We ran DFT (r2SCAN) on Hf3KN4 (R3m, #160) and found that its cell volume V (hexagonal axes, Z = 3) is 321.1 Å³.

When ScZrPt6 (P4/mmm) is calculated with DFT (r2SCAN), the cell volume V (8 atoms) is 128.0 Å³.